Simulation summary

BePdS₂ [P4₂/mmc], temperature: 300, bands: hse06, carriers: holes, doping: 19 by strained cells' levels (r²SCAN, without spin-orbit coupling) -> valence-band deformation potential 0.9 eV
PbSbO₂Cl [Cmcm] by r²SCAN+rVV10 -> net magnetic moment μ 0.0 μB per atom
LuCuO₂ [P6₃/mmc] by DFT-r2SCAN -> density 7.76 g cm⁻³, energy relative to the most stable decomposition products 28 meV atom⁻¹, E_coh 6.05 eV per atom
SrPdZn [Pnma] by DFT-r2SCAN -> spectral bandwidth of optical hyperbolicity 0.00 eV, C* value in CIELAB colour space 10, CIELAB lightness 83, a* value -4, CIELAB yellow-blue coordinate b* 8, minimum principal-axis plasma energy ħω_p,min 3.85 eV